DFT results

Within PBEsol, the Nb-Cu-Sn compound NbCuSn in Pnma is found to have a unit cell volume of 201.1 Å³ and a number of formula units Z of 4.

Within PET-OMAD-S (machine-learned potential), the gallium aluminum arsenide Ga$_{2}$AlAs$_{3}$ in Cmc2$_{1}$ is found to have a volume of the conventional unit cell of 546.8 Å³ and a number of formula units Z of 4.